First-principles data

PBE gives AlLiNa2H6 (Fm-3m) a conventional cell volume (Z = 4) of 396.8 Å³ and a volume per atom of 9.920 Å³.
r2SCAN gives VMgLiO4 (Cmcm) a unit-cell volume of 318.9 Å³, a number of formula units Z of 4 and a volume per atom of 11.39 Å³.
r2SCAN predicts that NaPCO (R3m) (remark: doubtful) has a unit-cell volume (hexagonal axes) of 242.6 Å³ and a number of formula units Z of 3.
HSE06 gives HfSe2 (Pca2_1) a volume of the conventional unit cell of 270.9 Å³, a number of formula units Z of 4 and a volume per atom of 22.57 Å³.
r2SCAN predicts that Pr2O2S (P-3m1) has a unit-cell volume (Z = 1) of 92.72 Å³.
PBEsol predicts that Ti3VO8 (C2/m) has a volume of the conventional unit cell (Z = 2) of 243.1 Å³.
MACE-MPA-0 (machine-learned potential) predicts that La9Co2NiBi3 (P-3m1) has a volume of the conventional unit cell (15 atoms) of 451.7 Å³.
r2SCAN predicts that Ba4Zn4Al (P42/n) has a unit cell volume of 601.4 Å³, a number of atoms in the cell of 18 and a volume per atom of 33.41 Å³.
HSE06 predicts that In4AlAs3Sb2 (Imm2) has a unit-cell volume of 596.1 Å³ and a number of atoms in the cell of 20.
r2SCAN gives Ti3ZrN2 (Imma) a unit cell volume of 318.2 Å³, a number of atoms in the cell of 24 and a volume per atom of 13.26 Å³.
r2SCAN gives Pt2Co3Rh5Ni6 (Fmm2) a cell volume V of 798.9 Å³ and a number of formula units Z of 4.
r2SCAN+rVV10 predicts that YCuSe2 (P3m1) has a conventional cell volume (Z = 1) of 91.00 Å³.
HSE06 gives GaIn2Mg3Ca3 (P-62m) a cell volume V of 240.3 Å³, a number of atoms in the cell of 9 and a volume per atom of 26.70 Å³.
r2SCAN+D4 predicts that IrLi3As6 (R-3c) has a unit-cell volume (hexagonal axes, Z = 6) of 1169 Å³ and a volume per atom of 19.48 Å³.
PBE gives B2 CuPd (Pm-3m) a unit cell volume (2 atoms) of 27.31 Å³ and a volume per atom of 13.66 Å³.
r2SCAN gives LaLuO3 (P63/mmc) a volume of the unit cell (10 atoms) of 161.3 Å³ and a volume per atom of 16.13 Å³.
r2SCAN+U predicts that Ti2Fe3Li5O10 (P1) has a volume of the unit cell of 184.8 Å³ and a number of formula units Z of 1.
PBEsol predicts that Mn4Sb2AsP (P-3m1) has a cell volume (8 atoms) of 123.2 Å³.
r2SCAN+D4 predicts that HfSbTe (Immm) has a unit cell volume (Z = 4) of 301.9 Å³ and a volume per atom of 25.16 Å³.
r2SCAN gives InZn3P3 (P4_2/nmc) a conventional cell volume (56 atoms) of 1149 Å³ and a volume per atom of 20.52 Å³.
r2SCAN+rVV10 gives PaLa3Cs4S8 (R-3m) a cell volume (hexagonal axes) of 1510 Å³ and a number of formula units Z of 3.
LDA predicts that Hg3GeO4 (P1) has a volume of the conventional unit cell (Z = 1) of 132.6 Å³ and a volume per atom of 16.57 Å³.
SevenNet-0 (machine-learned potential) predicts that CrNb2Hf2N5 (R3m) has a volume of the conventional unit cell (hexagonal axes) of 327.9 Å³ and a number of formula units Z of 3.
r2SCAN predicts that HgGa4As4Se (Cm) has a conventional cell volume (Z = 2) of 478.0 Å³.